First-principles data

- Ti5C3O2 [R-3m]: r²SCAN+rVV10 unit cell volume (hexagonal axes) 299.4 Å³, number of atoms in the cell 30, volume per atom 9.980 Å³
- ordered Sr0.5Ca0.5Ni2F6 [C2/m]: DFT-PBEsol volume of the conventional unit cell (36 atoms) 472.8 Å³, volume per atom 13.13 Å³
- Na3CoF6 [P21/c]: r²SCAN+U unit cell volume (20 atoms) 243.0 Å³
- NbMo3 intermetallic [Cmmm]: WC volume of the conventional unit cell (8 atoms) 127.9 Å³
- ordered Ge0.75Si0.25 [R3m]: PET-OMat-S (machine-learned potential) unit-cell volume (hexagonal axes, 12 atoms) 274.5 Å³
- gallium aluminum nitride (GaAl2N3) [P3m1]: WC cell volume 65.89 Å³, number of formula units Z 1
- zirconium nickel arsenide (ZrNiAs) [Cmcm]: SCAN+rVV10 unit-cell volume 199.2 Å³, number of atoms in the cell 12
- ScNi4Cu [F-43m]: DFT (LDA) volume of the unit cell 279.8 Å³, number of formula units Z 4
- ordered Sn0.75Ge0.25Te [Cm]: r²SCAN+rVV10 volume of the conventional unit cell 986.9 Å³, number of atoms in the cell 32
- CuPS3 [P42/mnm]: DFT (LDA) conventional cell volume (Z = 4) 387.7 Å³
- SrGeN2 [I-42d]: DFT-PBEsol unit cell volume (16 atoms) 226.6 Å³
- ordered Sc0.2Ga0.8N [I-4m2]: DFT-PBEsol volume of the unit cell 238.4 Å³, number of atoms in the cell 20
- CsRbCdBe2O4 [Cm]: MACE-MPA-0+D3(BJ) (machine-learned potential) volume of the unit cell (Z = 2) 257.6 Å³
- Ni5PdBe4Zn3 [I4mm]: DFT (r2SCAN) volume of the conventional unit cell (26 atoms) 269.6 Å³
- TiTaSi4 [P2/c]: DFT-PBE unit-cell volume (Z = 2) 173.3 Å³, volume per atom 14.44 Å³
- Si5CGe4 [Imm2]: DFT (LDA) cell volume 359.6 Å³, number of atoms in the cell 20
- Hg7SeTe6 [R3m]: PET-OMAD-S (machine-learned potential) volume of the conventional unit cell (hexagonal axes, Z = 3) 1419 Å³
- magnesium nickel oxide (Mg2NiO4) [Imma]: DFT (r2SCAN) unit cell volume 280.3 Å³, number of formula units Z 4, volume per atom 10.01 Å³
- La2TiTe [R-3m]: DFT (r2SCAN) (remark: not the ground state) unit cell volume (hexagonal axes, 12 atoms) 398.9 Å³
- PbSi9C2 [P3m1]: rev-vdW-DF2 unit cell volume 231.4 Å³, number of formula units Z 1
- Cs4AsI [P21/m]: r²SCAN+rVV10 cell volume (Z = 2) 563.4 Å³
- yttrium scandium nitride (YSc4N5) [I4/m]: DFT-PBE unit cell volume 244.1 Å³, number of atoms in the cell 20
- SnSiC2 [P-4m2]: DFT-PBE cell volume 52.70 Å³, number of formula units Z 1
- WRh [P4/mmm]: DFT (r2SCAN) unit cell volume (2 atoms) 29.11 Å³, volume per atom 14.55 Å³